DFT results

Within r2SCAN meta-GGA, orthorhombic NaGaF4 (space group Pbcn) is found to have a unit-cell volume (Z = 4) of 293.8 Å³.

Within r2SCAN meta-GGA, orthorhombic Ca2TaN3 (space group Cmc21) is found to have a unit-cell volume of 389.0 Å³, a number of formula units Z of 4 and a volume per atom of 16.21 Å³.

Within DFT (PBEsol), monoclinic Pd3Si (space group C2/m) is found to have a unit-cell volume of 225.1 Å³, a number of atoms in the cell of 16 and a volume per atom of 14.07 Å³.

3R β-CuCNS (space group R3m) was studied in DFT (PBEsol), where its unit-cell volume (hexagonal axes) equals 199.2 Å³ and its number of formula units Z equals 3.

Within HISS, Cu4Ag4Ge (space group I4/mmm) is found to have a unit-cell volume of 272.7 Å³, a number of formula units Z of 2 and a volume per atom of 15.15 Å³.

Within PET-OMAD-S (machine-learned potential), MgMoN2 (space group P63mc) is found to have a unit-cell volume (8 atoms) of 85.86 Å³.

Within DFT-LDA, cubic HfRuCoAl (space group F-43m) is found to have a unit-cell volume of 220.1 Å³ and a number of formula units Z of 4.

tetragonal CsO2 (space group I4/mmm) was studied in B3LYP, where its unit-cell volume equals 152.8 Å³ and its number of formula units Z equals 2.